First-principles data

Calculations on Cu6AlSn in Pmm2 with r²SCAN yield a computed fundamental gap including spin–orbit effects of 0.00 eV.
With r²SCAN, we obtain for RbRh(SeO$_4$)$_2$ in R$\bar{3}$ an energy above the convex hull of 3 meV per atom, a cohesive energy of 3.80 eV/atom and a mass per unit volume of 4.34 g/cm³.
With r²SCAN, we obtain for MnSc$_2$Se$_2$S$_2$ in Cm (calculated at 600 K) an a-axis lattice thermal conductivity of a single 100 nm grain of 0.87 W/mK, a κ$_L$ ∥ b (within one 100 nm grain) of 1.7 W/mK and a lattice thermal conductivity along the c axis within a single 100 nm grain of 1.0 W/mK.
Calculations on Rh8CoNi in P2/m with PET-OMat-S (machine-learned potential) yield a heat of formation of 0.03 eV/atom.
With r²SCAN, we obtain for Bi substituting for Co in B2 TiCo in Pm-3m (1 in 16) (remark: doubtful: two programs disagree under PBEsol) a net spin magnetization integrated over the cell of 15.91 Bohr magnetons.
Calculations on Zr5Si2Bi in I4/mcm with r²SCAN yield a ⟨ε$_2$^inter⟩ (800–2500 nm) of 32.
With OFR2, we obtain for Zn2Cu in P4/nmm a V/N of 12.9 Å3/atom.
With r²SCAN, we obtain for the (110) facet of Ca$_2$CuO$_3$ in Immm (terminated by O over Ca$_2$CuO$_2$, from the bulk band edges) a surface electron affinity of 4.06 eV.
With HSE12s, we obtain for Sc$_2$AlN in P6$_3$/mmc a density of states within about 0.2 eV of the Fermi energy of 0.441 states/eV per atom, a Hill-averaged shear modulus G$_H$ of 90.72 GPa, a Young's modulus (Voigt–Reuss–Hill average) of 217.0 GPa, an elastic tensor component C$_{11}$ of 241.4 GPa, an elastic tensor component C$_{12}$ of 61.10 GPa and an elastic tensor component C$_{13}$ of 53.04 GPa.
With r²SCAN, we obtain for HfZr$_5$Al$_3$ in P6$_3$/mcm a size of the Al NMR quadrupolar coupling C$_Q$ of 2.31 MHz and a highest ν$_{NQR}$(Al) of 0.665 MHz.
Calculations on KVBr$_4$ in P$\bar{1}$ with HSE yield a maximum absolute site-projected moment within V spheres of 1.86 Bohr magnetons.
With DFT-LDA, we obtain for IrCuAl$_2$ in P4/mmm a density of states within about 0.2 eV of the Fermi energy of 0.265 states/eV per atom, a mean magnitude of the group velocity on the Fermi surface of 7.050 10⁵ m/s, a Hill-averaged shear modulus G$_H$ of 84.71 GPa, a Young's modulus (Voigt–Reuss–Hill average) of 221.5 GPa, a ν (Hill average) of 0.307 and a longitudinal wave velocity of the polycrystalline aggregate of 5.513 km/s.
With r²SCAN, we obtain for Hf and Zr on each other's sites in ordered Hf$_{0.5}$Zr$_{0.5}$O$_2$ in Cmmm (charge: 0) an energy required to interchange two atoms on nearby lattice sites of -0.01 eV.
With r²SCAN, we obtain for In2Te in C2/m (-4.5% biaxial strain in the (001) plane, other dimensions held) a lowest q = 0 optical phonon frequency ν$_{opt}$ (minus sign if imaginary) of 22.73 cm^-1.
With r2SCAN+rVV10, we obtain for NaInSeS in I212121 a m$_h$* (∥ c) of 0.46 m₀, a hole effective mass along a of 1.2 m₀ and a m$_h$* along b of 1.4 m₀.
Calculations on Pd$_4$Ag$_3$Ga in I4/mmm with r²SCAN yield a size of the Ga NMR quadrupolar coupling C$_Q$ of 5.68 MHz and a highest ν$_{NQR}$(Ga) of 2.84 MHz.
With r2SCAN+rVV10, we obtain for KLiThSe3 in Cmcm (at 300 K) a wavenumber below which vibrational modes carry 50% of the heat current of 40 cm^-1 and a wavenumber below which vibrational modes carry 90% of the heat current of 126 cm^-1.
Calculations on a neutral zinc self-interstitial ($\mathrm{Zn_{i}}$) in ordered Ba$_{0.5}$Sr$_{0.5}$Zn in R3m (28-atom supercell, elemental reference states) with HSE (remark: doubtful: it includes the strain energy of another functional's geometry) yield an E$_f$ of 0.05 eV.
Calculations on hexagonal Zr(0001) on cubic BaF$_2$(111), fit 2 with r2SCAN+rVV10 (remark: this method failed a lab check: work of separation) yield a work of separation per unit area of 0.776 J/m2.
Calculations on LaSnF$_7$ in P2$_1$/c with r²SCAN yield a per-axis rms displacement of La atoms from equilibrium at 0 K of 0.034 Å, a per-axis rms displacement of Sn atoms from equilibrium at 0 K of 0.034 Å and a per-axis rms displacement of F atoms from equilibrium at 0 K of 0.070 Å.
Calculations on K2PtH6 in Fm-3m with r²SCAN yield an electric field gradient V$_{zz}$ at K of 0.00 ×10²¹ V/m², an electric field gradient V$_{zz}$ at Pt of 0.00 ×10²¹ V/m², an electric field gradient V$_{zz}$ at H of 1.28 ×10²¹ V/m², a η$_Q$(H) of 0.00, a size of the H NMR quadrupolar coupling C$_Q$ of 0.088 MHz and a highest ν$_{NQR}$(H) of 0.066 MHz.
Calculations on Sr$_3$Mn$_2$VO$_9$ in P2/c with r2SCAN+U yield a m$_e$* (DOS) of 1.7 m₀, a 300 K effective density of conduction-band states N$_C$ of 5.4e+19 cm^-3, a spacing of the two lowest conduction bands in the spin channel of the CBM of 0.23 eV, a hole effective mass of 1.5 m₀, a hole DOS effective mass of 2.2 m₀ and an effective valence band density of states (300 K) of 8.2e+19 cm^-3.
With HSE, we obtain for the (001) facet of ZrSe$_2$S in P2$_1$/m (terminated by 2 Se over Zr, from the bulk band edges) a surface electron affinity of 4.88 eV.
Calculations on ordered In$_{0.25}$Al$_{0.75}$As in P$\bar{4}$3m (calculated at 300 K) with r²SCAN yield a κ$_{ph}$ of 31 W/mK, a lattice thermal conductivity without isotope scattering of 31 W/mK, a κ$_L$ at 100 nm grain size of 11 W/mK, a lattice thermal diffusivity of 20 mm²/s, a C$_V$ of 1.55 MJ/(m³ K) and a specific-heat-weighted anharmonic phonon linewidth in percent of frequency of 0.37.